## La2O10Sr7 (space group R-3m)
r2SCAN meta-GGA results
unit-cell volume (hexagonal axes, Z = 3): 981.5 Å³
volume per atom: 17.22 Å³

## Al3Ga2O8 (space group C2/m)
r2SCAN meta-GGA results
unit-cell volume (Z = 2): 253.0 Å³
volume per atom: 9.730 Å³

## niobium pentoxide (space group Cmmm)
AM05 results
unit-cell volume (Z = 2): 193.6 Å³

## B2 ScIr (space group Pm-3m)
rVV10 results
unit-cell volume (2 atoms): 34.32 Å³
volume per atom: 17.16 Å³

## HfGeSi4N8 (space group Pm)
GFN1-xTB (tight binding) results
unit-cell volume (14 atoms): 168.7 Å³
volume per atom: 12.05 Å³

## MnCu5Au2 (space group I4/mmm)
r2SCAN meta-GGA results
unit-cell volume: 215.5 Å³
number of formula units Z: 2
volume per atom: 13.47 Å³

## ordered SbGaSe1.5Te1.5 (space group R3m)
r²SCAN+D3(BJ) results
unit-cell volume (hexagonal axes): 808.2 Å³
number of atoms in the cell: 30

## chalcopyrite zinc germanium phosphide (space group I-42d)
r²SCAN0 results
unit-cell volume (16 atoms): 316.3 Å³
volume per atom: 19.77 Å³